Formula	Symmetry	System	lab value	Method	Result
rhombohedral Ni3FeZr2	R-3m	-	-	DFT (r2SCAN)	4d orbital population per Zr atom (occupied states) 3.2; barycentre of the filled part of the Zr 4d band referenced to the Fermi energy -2.47 eV; 3d orbital population per Fe atom (occupied states) 6.6; barycentre of the filled part of the Fe 3d band referenced to the Fermi energy -3.23 eV; 3d orbital population per Ni atom (occupied states) 8.8; barycentre of the filled part of the Ni 3d band referenced to the Fermi energy -2.48 eV
Sr2P2S6·10H2O	P-1	-	-	r2SCAN+rVV10	m_e* (DOS) 1.2 m_0; N_C (300 K) 3.1e+19 cm^-3; energy separation to the next conduction band 0.16 eV; m_h* 41 m_0; hole density-of-states effective mass 13 m_0; N_v at 300 K 1.1e+21 cm^-3
olivine-type Ca2GeS4	-	-	-	HSE06 with spin-orbit coupling where it matters, averaged at 300 K, over all directions	HSE06 mean hole effective mass m_h* 1.89 m_0
Fm-3m CeO2(111) on P-3m1 Pr2O3(0001)	-	-	-	r2SCAN+rVV10	W_sep 2.21 J/m^2; closest atomic contact across the interface 2.36 Å; interface dipole potential step ΔV 0.755 eV
wurtzite CdO	P63mc	-	CdO (Fm-3m): bulk modulus = 140 GPa	DFT (r2SCAN)	bulk elastic modulus 100 GPa
monoclinic IrPSe	P21/c	-	-	DFT (r2SCAN)	volume per atom 17.1 Å^3/atom
rhombohedral Pt7Pd2La3	R-3m	-	-	DFT (r2SCAN)	main component V_zz of the EFG tensor at Pd -7.95 ×10²¹ V/m²; Pd-site field-gradient asymmetry parameter 0.00; magnitude of C_Q(Pd) 127 MHz; highest zero-field quadrupole resonance frequency of the Pd nuclei 38.1 MHz
SrRh2As2	I4/mmm	+1.2% uniaxial strain along [001]	-	CHGNet 0.3.0 (machine-learned potential)	lowest Γ-point phonon frequency excluding acoustic modes (imaginary reported as negative) 60.13 cm-1